CoAg2Al2 [R3m]
functional: r²SCAN
unit cell volume (hexagonal axes, Z = 3): 227.5 Å³

EuPaP2 [R-3m]
functional: r²SCAN
unit cell volume (hexagonal axes, Z = 3): 289.1 Å³

PbCuO2 [Cmmm]
functional: GGA-PBEsol
unit cell volume (Z = 4): 218.9 Å³
volume per atom: 13.68 Å³

AlOF [Pmmn]
functional: HSE06+D3
unit cell volume (6 atoms): 58.38 Å³
volume per atom: 9.730 Å³

Sr2TiVO6 [I4/mmm]
functional: r²SCAN+U
unit cell volume (Z = 2): 234.6 Å³

Be2InSi2N5 [P21]
functional: r²SCAN
unit cell volume: 380.4 Å³
number of atoms in the cell: 40
volume per atom: 9.510 Å³

Cd4Hf3SnO12 [P-1]
functional: SevenNet-0 (machine-learned potential)
unit cell volume (Z = 1): 254.6 Å³

Bi3NbO7 [P-1]
functional: r²SCAN
unit cell volume (22 atoms): 327.8 Å³